Computed values

Compound  Symmetry  Theory  Result
AcCuNb2O7  Amm2  r2SCAN meta-GGA  cell volume 327.6 Å³; number of atoms in the cell 22
CaFeC  P4/nmm  GGA-PBEsol  volume of the conventional unit cell 94.23 Å³; number of formula units Z 2
Cs2NaBiCl6  Fm-3m  rev-vdW-DF2  unit cell volume 1272 Å³; number of formula units Z 4; volume per atom 31.81 Å³
K3NaMg2Ge2O8  Pca21  r2SCAN+rVV10  unit cell volume 927.4 Å³; number of formula units Z 4
Sc2Ir6P  Fm-3m  r2SCAN meta-GGA  cell volume (Z = 4) 557.3 Å³; volume per atom 15.48 Å³
LaTeO3F  P-1  GGA-PBEsol  unit cell volume (12 atoms) 231.0 Å³
Ti2AgCu  P4mm  MACE-MPA-0 (machine-learned potential)  unit cell volume 63.78 Å³; number of atoms in the cell 4
SrAlIrO6  P312  r2SCAN meta-GGA  unit cell volume 118.6 Å³; number of formula units Z 1
Ti4Co7Ge6  Im-3m  r2SCAN meta-GGA  cell volume V (34 atoms) 441.3 Å³; volume per atom 12.98 Å³
CrB-type niobium monoboride  Cmcm  GGA-PBEsol  unit-cell volume (Z = 4) 89.67 Å³
HfSn3Se8  R-3m  MACE-MPA-0 (machine-learned potential)  unit cell volume (hexagonal axes, 36 atoms) 1012 Å³; volume per atom 28.11 Å³
Ga2Si2O7  P21/c  r2SCAN meta-GGA  unit cell volume (Z = 2) 240.9 Å³
hcp aluminum  P63/mmc  EAM (force field)  unit cell volume 34.03 Å³; number of atoms in the cell 2; volume per atom 17.02 Å³
Ga3PAs2  Cc  GGA-PBEsol  unit cell volume 522.2 Å³; number of atoms in the cell 24; volume per atom 21.76 Å³
BeAg2SnTe3S  P1  r2SCAN meta-GGA  conventional cell volume (Z = 1) 222.6 Å³; volume per atom 27.82 Å³
V5Mn4Rh  P4/mmm  r2SCAN meta-GGA  unit cell volume (Z = 1) 134.0 Å³